{"formula": "PtTiSe4", "sg": "P2/m", "xc": "r²SCAN+rVV10", "average QTAIM atomic volume of Pt [Å^3]": 17.4, "average QTAIM atomic volume of Ti [Å^3]": 9.6, "average QTAIM atomic volume of Se [Å^3]": 26.4}
{"formula": "ScRhO3", "sg": "Cmcm", "xc": "r²SCAN + SOC", "spin splitting of the valence band [meV]": 0.00, "valence-band spin-splitting constant [eV Å]": 0.00, "spin splitting ΔCB [meV]": 0.00, "CB spin-splitting coefficient α [eV Å]": 0.00}
{"formula": "Pt8Si", "sg": "I4/mmm", "xc": "r2SCAN", "elastic shear modulus [GPa]": 48.1, "Young's modulus E [GPa]": 136, "negative ratio of transverse to axial strain": 0.41, "crystal density [g/cm³]": 19.6, "incompressibility K [GPa]": 267, "elastic anisotropy index Aᵁ": 1.9}
{"formula": "RhPtGaAl", "sg": "P4mm", "xc": "r2SCAN", "interband contribution to ε2 at 0.5 eV": 51, "interband contribution to ε2 at 0.75 eV": 45, "interband contribution to ε2 at 1 eV": 19, "interband contribution to ε2 at 1.25 eV": 12, "interband contribution to ε2 at 1.5 eV": 12, "interband contribution to ε2 at 2 eV": 8.3}
{"formula": "BaYAgSe3", "sg": "Cmcm", "xc": "r²SCAN+rVV10", "compression modulus [GPa]": 51}
{"formula": "EuGa2Si2O8", "sg": "P-3", "xc": "r2SCAN", "vibrational free energy at 50 K [meV atom⁻¹]": 82, "vibrational free energy at 100 K [meV atom⁻¹]": 80, "vibrational free energy at 200 K [meV atom⁻¹]": 70, "vibrational free energy at 298 K [meV atom⁻¹]": 53, "vibrational free energy at 600 K [meV atom⁻¹]": -30, "vibrational free energy at 1000 K [meV atom⁻¹]": -193}
{"formula": "CaAg2Ge2", "sg": "I4/mmm", "xc": "r2SCAN", "average linear thermal expansion coefficient at room temperature [10⁻⁶/K]": 18.5, "coefficient of thermal expansion at room temperature in the full quasiharmonic approximation [10⁻⁶/K]": 21.0, "electronic part of the thermal expansion [10⁻⁶/K]": 0.1, "average Gruneisen parameter at room temperature": 2.01, "rate of pressure rise with temperature at constant volume at room temperature [MPa/K]": 4.0, "zero-point volume expansion [% of volume]": 0.52}
{"formula": "VPt5", "sg": "Cmmm", "xc": "BEEF-vdW", "formation energy from the elements [eV per atom]": -0.32}
{"formula": "MgS2O6F2", "sg": "P-3", "case": "at 300 K", "xc": "r²SCAN+rVV10", "volumetric heat capacity at constant volume [MJ/(m³ K)]": 2.05, "third- to second-order force ratio F3/F2 in percent at classical thermal displacements": 13}
{"formula": "SrMo2O4(PO4)2", "sg": "P21/c", "xc": "r2SCAN", "formation energy from the elements [eV per atom]": -2.45}
{"formula": "Mg2ZrPt", "sg": "F-43m", "xc": "r2SCAN", "E_hull [meV atom⁻¹]": 30, "cohesive energy (E_coh) [eV per atom]": 4.32, "crystal density [g/cm³]": 7.70, "formation energy with SOC [eV per atom]": -0.615}
{"formula": "LiCa4F10", "sg": "C2/m", "xc": "r2SCAN", "volume per atom [Å³/atom]": 12.7}
{"formula": "AlB2-type TiB2", "sg": "P6/mmm", "case": "Cr-for-Ti substitution, 25% Cr", "xc": "TPSS", "electronic density of states near the Fermi level (within about 0.4 eV) [states/eV per atom]": 0.271, "spin polarisation near the Fermi level [%]": 15.53, "net spin magnetic moment per cell [μ_B]": 1.37, "max. atomic spin moment ms [μ_B]": 1.400}
{"formula": "Pb2PoS", "sg": "R-3m", "xc": "r²SCAN+rVV10", "magnitude of e²qQ/h at the S site [MHz]": 4.52, "S NQR frequency ν_NQR (highest line) [MHz]": 2.26}
{"formula": "PbS", "sg": "Cmcm", "case": "(131) surface, ending in Pb over S", "xc": "r²SCAN+rVV10", "calculated band gap energy at the crystal face [eV]": 1.33}
{"formula": "Nb14MoSn", "sg": "P4/mmm", "xc": "r2SCAN", "absorption cross section per unit volume of a small sphere in water from 400 to 700 nm [μm²/μm³]": 13, "absorption cross section per unit volume of a small sphere in water from 700 to 1350 nm [μm²/μm³]": 3.5}